Computed values

Zr3Fe7ZnAl [R3m] was studied in DFT (r2SCAN), where its unit cell volume (hexagonal axes, 36 atoms) equals 517.7 Å³ and its volume per atom equals 14.38 Å³.
tetragonal KN3 was studied in PBE0, where its unit cell volume (Z = 4) equals 271.7 Å³ and its volume per atom equals 16.98 Å³.
Within PET-OMat-S (machine-learned potential), Ag2ZnGeS4 [Pc] is found to have a unit cell volume (Z = 2) of 354.2 Å³.
Within HSEsol, NiTe [No. 160] is found to have a unit cell volume (hexagonal axes, Z = 9) of 327.6 Å³.
AuBiS4 [P2/m] was studied in DFT (PBEsol), where its unit cell volume equals 136.8 Å³, its number of atoms in the cell equals 6 and its volume per atom equals 22.80 Å³.
Within hybrid DFT (HSE06), Be2Cd3Se4Te [No. 44] is found to have a unit cell volume (20 atoms) of 497.7 Å³ and a volume per atom of 24.88 Å³.
Within DFT-LDA, MgZnSn2Se3Te [Cm] is found to have a unit cell volume of 408.5 Å³ and a number of formula units Z of 2.
Within DFT (PBE), PAsO4 [No. 63] is found to have a unit cell volume of 303.4 Å³ and a number of formula units Z of 4.